Calculated properties

| compound | symmetry | case | functional | remark | result |
|---|---|---|---|---|---|
| Al2AsP | P-4m2 | C on P's site | r2SCAN with HSE06 band edges | - | transition level ε(0/-) measured from the VBM 0.07 eV; transition level ε(0/-) measured down from the CBM 1.85 eV |
| Li3TlTiS4 | P-43m | Co on Li's site | HSE06 | further charges may be stable | transition level ε(+/0) measured from the VBM 2.08 eV; transition level ε(+/0) measured down from the CBM 1.52 eV |
| Zn3P2S8 | P-4n2 | S vacancy, site 8i at 0.03 0.24 0.37 | DD-RSH-CAM | further charges may be stable | transition level ε(2+/+) measured from the VBM 0.71 eV; transition level ε(2+/+) measured down from the CBM 3.35 eV; transition level ε(+/0) measured from the VBM 1.03 eV; transition level ε(+/0) measured down from the CBM 3.03 eV |
| CdBeGe2P4 | I-4, tetragonal | V_Ge center, site 2b at 0 0 0.5 | r2SCAN with HSE06 band edges | further charges may be stable | transition level ε(2+/0) measured from the VBM 0.06 eV; transition level ε(2+/0) measured down from the CBM 1.66 eV; transition level ε(0/2-) measured from the VBM 1.71 eV; transition level ε(0/2-) measured down from the CBM 0.01 eV |
| ordered Mg0.5Zn0.5Se0.5S0.5 | R3m, rhombohedral | Li_Mg center | r2SCAN with HSE06 band edges | further charges may be stable | transition level ε(0/-) measured from the VBM 0.57 eV; transition level ε(0/-) measured down from the CBM 2.45 eV |
| Ag3PS4 | Pmn21, orthorhombic | O_S center, site 2a at 0 0.81 0.16 | HSE06 | - | transition level ε(0/2-) measured from the VBM 1.99 eV; transition level ε(0/2-) measured down from the CBM 0.25 eV |
| amorphous O-Ti (33.3 at.% Ti, balance O) | - | Li_i center, mean over sites | HSE06 | this method failed its lab check; a learned potential made the glass; the carrier often lies away from the defect | transition level ε(+/0) measured from the VBM 3.55 eV; transition level ε(+/0) measured down from the CBM 0.70 eV |
| sodium phosphide NaP15 | P-1, triclinic | S_P center, site 2i at 0.11 0.91 0.35 | HSE06 | - | transition level ε(+/0) measured from the VBM 1.75 eV; transition level ε(+/0) measured down from the CBM 0.29 eV; transition level ε(0/-) measured from the VBM 1.76 eV; transition level ε(0/-) measured down from the CBM 0.28 eV |